Calculated properties

According to r2SCAN+rVV10 with HSE06 band edges, cubic calcium oxide (100) with a tetragonal zinc fluoride (100) overlayer has a hole barrier from ZnF$_2$ into CaO of -4.41 eV and an electron barrier from CaO into ZnF$_2$ of -3.57 eV.